DFT results

Within r2SCAN, AlHfF7 [Cmme] (temperature: 300) is found to have a r2SCAN-BTE phonon thermal conductivity at 300 K, maximised over all directions of 9.60 W/m·K, a direction-averaged phonon thermal conductivity of the isotopically pure crystal at 300 K from the Boltzmann transport equation with r2SCAN of 6.67 W/m·K, a 4ph scattering rate Γ_4ph normalised by the total rate for heat-carrying modes at 300 K (BTE with r2SCAN force constants) of 15 % and a Λ50 at 300 K (phonon BTE, r2SCAN) of 13.0 nm.

Within r2SCAN, Ga2GeS5 [Imm2] (temperature: 300) is found to have a r2SCAN-BTE phonon thermal conductivity at 300 K, maximised over all directions of 23.81 W/m·K, a lattice thermal conductivity along the least conductive direction at 300 K (r2SCAN) of 4.79 W/m·K, a κph anisotropy (most conductive over least conductive direction) at T = 300 K in r2SCAN of 5.0, a direction-averaged phonon thermal conductivity of the isotopically pure crystal at 300 K from the Boltzmann transport equation with r2SCAN of 11.95 W/m·K, a mean relative phonon linewidth at 300 K (r2SCAN) of 0.9 % and a fraction of the phonon thermal conductivity carried by interband tunneling at 300 K (r2SCAN BTE) of 1 %.

Within r2SCAN, tetragonal Ce2SbON [No. 119] (temperature: 300) is found to have a r2SCAN-BTE phonon thermal conductivity at 300 K, maximised over all directions of 9.94 W/m·K, a lattice thermal conductivity along the least conductive direction at 300 K (r2SCAN) of 3.14 W/m·K, a κph anisotropy (most conductive over least conductive direction) at T = 300 K in r2SCAN of 3.2, a direction-averaged phonon thermal conductivity of the isotopically pure crystal at 300 K from the Boltzmann transport equation with r2SCAN of 7.72 W/m·K, a mean ratio of phonon line width to phonon frequency at 300 K (DFT-BTE, r2SCAN) of 1.5 % and a Λ50 at 300 K (phonon BTE, r2SCAN) of 25.7 nm.

Within r2SCAN, ScAlO3 [R3m] (temperature: 300) is found to have a r2SCAN-BTE phonon thermal conductivity at 300 K, maximised over all directions of 22.42 W/m·K, a direction-averaged phonon thermal conductivity of the isotopically pure crystal at 300 K from the Boltzmann transport equation with r2SCAN of 21.15 W/m·K, a 4ph scattering rate Γ_4ph normalised by the total rate for heat-carrying modes at 300 K (BTE with r2SCAN force constants) of 4 % and a Λ50 at 300 K (phonon BTE, r2SCAN) of 55.7 nm.

BaHf(BO3)2 [R-3] (temperature: 300) was studied in r2SCAN, where its r2SCAN-BTE phonon thermal conductivity at 300 K, maximised over all directions equals 2.56 W/m·K, its lattice contribution to the thermal conductivity along the least conducting axis at 300 K, calculated by solving the BTE with the r²SCAN functional equals 1.32 W/m·K, its max-to-min anisotropy ratio of the phonon thermal conductivity at 300 K from r²SCAN BTE calculations equals 1.93, its direction-averaged phonon thermal conductivity of the isotopically pure crystal at 300 K from the Boltzmann transport equation with r2SCAN equals 2.17 W/m·K, its mean ratio of phonon line width to phonon frequency at 300 K (DFT-BTE, r2SCAN) equals 4.7 % and its fraction of the phonon thermal conductivity carried by interband tunneling at 300 K (r2SCAN BTE) equals 15 %.

hexagonal Mo2ZnLi2N4 [No. 186] (temperature: 300) was studied in r2SCAN, where its r2SCAN-BTE phonon thermal conductivity at 300 K, maximised over all directions equals 20.83 W/m·K, its direction-averaged phonon thermal conductivity of the isotopically pure crystal at 300 K from the Boltzmann transport equation with r2SCAN equals 16.29 W/m·K, its 4ph scattering rate Γ_4ph normalised by the total rate for heat-carrying modes at 300 K (BTE with r2SCAN force constants) equals 10 %, its Λ50 at 300 K (phonon BTE, r2SCAN) equals 17.0 nm, its r2SCAN-BTE κl ∥ a at 300 K equals 20.83 W/m·K and its lattice contribution to the thermal conductivity along b at 300 K (Boltzmann transport, r2SCAN meta-GGA) equals 20.83 W/m·K.

orthorhombic BiK [No. 19] (temperature: 300) was studied in r2SCAN+rVV10, where its r2SCAN-BTE phonon thermal conductivity at 300 K, maximised over all directions equals 0.52 W/m·K, its direction-averaged phonon thermal conductivity of the isotopically pure crystal at 300 K from the Boltzmann transport equation with r2SCAN equals 0.34 W/m·K, its r2SCAN+vdW average phonon linewidth-to-frequency ratio at 300 K equals 5.4 %, its wave-like tunneling fraction of the lattice thermal conductivity at 300 K from r2SCAN with van der Waals corrections equals 25 %, its 4ph scattering rate Γ_4ph normalised by the total rate for heat-carrying modes at 300 K (BTE with r2SCAN force constants) equals 14 % and its Λ50 at 300 K (phonon BTE, r2SCAN) equals 7.2 nm.

Within r2SCAN, monoclinic Ba2CN2Br2 [No. 12] (temperature: 300) is found to have a r2SCAN-BTE phonon thermal conductivity at 300 K, maximised over all directions of 2.55 W/m·K, a lattice contribution to the thermal conductivity along the least conducting axis at 300 K, calculated by solving the BTE with the r²SCAN functional of 1.94 W/m·K, a max-to-min anisotropy ratio of the phonon thermal conductivity at 300 K from r²SCAN BTE calculations of 1.31, a direction-averaged phonon thermal conductivity of the isotopically pure crystal at 300 K from the Boltzmann transport equation with r2SCAN of 2.19 W/m·K, a mean relative phonon linewidth at 300 K (r2SCAN) of 3.2 % and a proportion of the phonon thermal conductivity due to interband tunnelling at 300 K in r2SCAN of 6 %.

Within r2SCAN, Cd3UO6 [P21/c] (temperature: 300) is found to have a r2SCAN-BTE phonon thermal conductivity at 300 K, maximised over all directions of 1.76 W/m·K, a lattice contribution to the thermal conductivity along the least conducting axis at 300 K, calculated by solving the BTE with the r²SCAN functional of 1.34 W/m·K, a max-to-min anisotropy ratio of the phonon thermal conductivity at 300 K from r²SCAN BTE calculations of 1.32, a direction-averaged phonon thermal conductivity of the isotopically pure crystal at 300 K from the Boltzmann transport equation with r2SCAN of 1.59 W/m·K, a mean relative phonon linewidth at 300 K (r2SCAN) of 6.3 % and a proportion of the phonon thermal conductivity due to interband tunnelling at 300 K in r2SCAN of 36 %.

Within r2SCAN, tetragonal Pt3BaSe4 [No. 83] (temperature: 300) is found to have a r2SCAN-BTE phonon thermal conductivity at 300 K, maximised over all directions of 14.08 W/m·K, a lattice thermal conductivity along the least conductive direction at 300 K (r2SCAN) of 5.57 W/m·K, a κph anisotropy (most conductive over least conductive direction) at T = 300 K in r2SCAN of 2.5, a direction-averaged phonon thermal conductivity of the isotopically pure crystal at 300 K from the Boltzmann transport equation with r2SCAN of 8.62 W/m·K, a mean relative phonon linewidth at 300 K (r2SCAN) of 0.5 % and a fraction of the phonon thermal conductivity carried by interband tunneling at 300 K (r2SCAN BTE) of 1 %.

orthorhombic CsI2Br (cesium diiodobromide) [No. 62] (temperature: 300) was studied in r2SCAN+rVV10, where its r2SCAN-BTE phonon thermal conductivity at 300 K, maximised over all directions equals 0.35 W/m·K, its lattice contribution to the thermal conductivity along the least conducting axis at 300 K, calculated by solving the BTE with the r²SCAN functional equals 0.32 W/m·K, its max-to-min anisotropy ratio of the phonon thermal conductivity at 300 K from r²SCAN BTE calculations equals 1.10, its direction-averaged phonon thermal conductivity of the isotopically pure crystal at 300 K from the Boltzmann transport equation with r2SCAN equals 0.33 W/m·K, its r2SCAN+vdW average phonon linewidth-to-frequency ratio at 300 K equals 6.0 % and its wave-like tunneling fraction of the lattice thermal conductivity at 300 K from r2SCAN with van der Waals corrections equals 27 %.

cubic Rh2BeO4 [No. 227] (temperature: 300, grain: 20) was studied in r2SCAN, where its r2SCAN-BTE phonon thermal conductivity at 300 K, maximised over all directions equals 33.97 W/m·K, its direction-averaged phonon thermal conductivity of the isotopically pure crystal at 300 K from the Boltzmann transport equation with r2SCAN equals 34.01 W/m·K, its 4ph scattering rate Γ_4ph normalised by the total rate for heat-carrying modes at 300 K (BTE with r2SCAN force constants) equals 2 % and its Λ50 at 300 K (phonon BTE, r2SCAN) equals 72.0 nm.